DFT results

According to r2SCAN with HSE06 band edges, Nb3AgO8 [Ibam, orthorhombic] has a p-type doping limit above the VBM of 0.81 eV and an n-type Fermi-level limit below the conduction band edge of 1.26 eV. According to r2SCAN+rVV10 with HSE06 band edges, AgAlTe2 [I-42d] has a p-type doping limit above the VBM of -0.21 eV and an n-type Fermi-level limit below the conduction band edge of 1.10 eV.